First-principles data

| compound | space group | case | theory | remark | result |
|---|---|---|---|---|---|
| HfLa2MgO6 | R-3 | cell parameters taken from MgLa2GeO6 | r²SCAN | - | hole mass (harmonic mean over directions) 1.074 m_e |
| GdxY1−xTaO4 (x = 0.75) | C2/c | random mixed crystal | r²SCAN | - | mean sizes of spin moments in atomic spheres (Gd) 6.87 μB |
| SrCa3Sn2O8 | Pm | - | HSE06 | - | lowest optical phonon at the zone centre (negative if imaginary) 103.3 cm⁻¹ |
| InEr3N | Pm-3m | - | phonons alone in r2SCAN, at 300 K | - | mean free path of electrons at 300 K in r2SCAN 9.8 nm |
| tetragonal double perovskite WCdSr2O6 | - | - | r2SCAN shifted to the HSE06 gap | - | refractive index at long wavelengths 2.06; electronic permittivity 4.24; refractive index at 589 nm 2.11; birefringence at long wavelengths 0.006; birefringence at 589 nm 0.002; Abbe number 27 |
| CrMn2GeS6 | R3 | neutral Ge interstitial (Ge_i), 30 atoms per supercell | PBEsol | - | largest shift of a host atom 0.499 Å |
| Ga2RhSc3 | P4/mmm | - | r²SCAN | - | volume 17.9 Å³ per atom |
| PdZrSi | Pnma | (210)-oriented surface, top layer Si, then Zr | r²SCAN | - | surface energy 1.84 J/m² |
| MnSiO3 | P21/c | - | r2SCAN+U | - | rms displacement along one axis at 0 K (Mn) 0.046 Å; rms displacement along one axis at 0 K (Si) 0.041 Å; rms displacement along one axis at 0 K (O) 0.057 Å |
| BeSb2F12 | P1 | - | HSE06 | - | computed layer band gap 7.22 eV |
| UYO4 | R-3m | - | r2SCAN+U | - | electrons per atom (filled shells, Y 4d) 1.1; band centre from the valence band top (filled shells, Y 4d) -4.18 eV; electrons per atom (filled shells, U 6d) 1.5; band centre from the valence band top (filled shells, U 6d) -4.91 eV; electrons per atom (filled shells, U 5f) 2.5; band centre from the valence band top (filled shells, U 5f) -2.19 eV |
| AlGa4In3P8 | Pm | applied [100]–[010] shear of +4.5% | r²SCAN | - | mean distance to the nearest neighbour 2.392 Å; shortest distance from In to its first shell of neighbours 2.490 Å; longest distance from In to its first shell of neighbours 2.559 Å |
| Pm-3m LaCd(110) on Pnma LaCrO3(100) | - | - | r2SCAN+rVV10 with HSE06 band edges | this method failed a lab check: a barrier's change between two metals on one substrate | electron barrier 1.16 eV; hole barrier 3.24 eV |
| CoMgGd2O6 | R-3 | - | r2SCAN+U | - | distance to the next valence band of its spin 0.21 eV |
| SnNb2O5 | P2/c | - | r2SCAN+rVV10 | - | formation energy -2.50 eV per atom |
| SrLiBi | P-6m2 | - | PBEsol | - | volume 29.4 Å³ per atom |
| amorphous Hf51La37Zr12 oxynitride with 46% N | - | - | r2SCAN+rVV10 | a learned potential made the glass | Cahill-Pohl minimum thermal conductivity at 300 K 0.78 W/(m K); Cahill-Pohl minimum thermal conductivity at high temperature 0.85 W/(m K); longitudinal speed of sound 4.60 km/s; transverse speed of sound 2.35 km/s |
| BiTi3 | Pm-3n | - | r²SCAN | - | states at the Fermi level 0.52 per eV per atom |
| bilayer with PtSeTe on top of MoTeSe | - | - | r2SCAN+rVV10 with HSE06 band edges | this method failed a lab check: barrier for holes | hole barrier from the lower sheet into the upper -0.854 eV |
| In2La5Sb | I4/mcm | - | r²SCAN | - | density 6.62 g/cm³ |
| cubic diindium trioxide | - | - | HSE06 | - | net magnetic moment 0.00 μB per atom |
| BeZnTe2 | Pna21 | - | r2SCAN shifted to the HSE06 gap with spin–orbit coupling | - | computed onset above band gap 0.72 eV; onset of direct absorption at 10 per μm 3.70 eV; direct absorption at 589 nm 0.00 per μm; efficiency of an ideal solar cell 0.5 μm thick by direct absorption 2.6 % |
| CoCaGe2 | Cmcm | - | r²SCAN | - | states at the Fermi level per eV per atom of its element (Ca 3d) 0.25; states at the Fermi level per eV per atom of its element (Co 3d) 0.96; states at the Fermi level per eV per atom of its element (Ge 4s) 0.049; states at the Fermi level per eV per atom of its element (Ge 4p) 0.28 |
| IrCo2Ta2 | P4/mbm | - | r²SCAN | - | states at Fermi level with spin-orbit coupling 0.38 per eV per atom; cohesive energy with spin-orbit coupling 6.47 eV/atom |
| SrYOsO6 | P-31c | - | r²SCAN | - | net magnetic moment 0.11 μB per atom |
| Ga2Au2Pd3 | C2/m | - | PBEsol+DMFT | - | largest lasting moment of a d shell in the paramagnet 0.015 μB; largest instantaneous moment of a d shell 0.696 μB; mass enhancement of the quasiparticles 1.014 |
| zinc-blende aluminium arsenide | F-43m | Ti incorporated on the Al sublattice (TiAl) | HSE06 | - | transition level above valence band (+1/0) 0.72 eV; transition level below conduction band (+1/0) 1.38 eV; transition level above valence band (0/-1) 1.75 eV; transition level below conduction band (0/-1) 0.34 eV |
| PuK2Si2O6 | R-3m | - | r²SCAN | - | electron density of states mass 21 m_e; effective density of conduction states at 300 K 2.5e+21 per cm³; distance to the next conduction band of its spin 0.30 eV; hole mass 2.1 m_e; hole density of states mass 1.9 m_e; effective density of valence states at 300 K 6.4e+19 per cm³ |
| ReBiO4 | Cmcm | - | r²SCAN | - | colour CIELAB (L*) 67; colour CIELAB (a*) 3; colour CIELAB (b*) 25; colour CIELAB (C*) 25 |
| GaSrLiN2 | C2/m | T/K = 300 | r²SCAN | - | frequency below which heat is carried (50%) 50 cm-1; frequency below which heat is carried (90%) 150 cm-1 |
| Np2CeK2S6 | C2/m | - | r2SCAN+rVV10 | - | site moments (Ce) 0.64 μB; site moments (Np) 3.44 μB |
| Sc2SiSe | R-3m | - | r²SCAN | - | volume 20.6 Å³ per atom |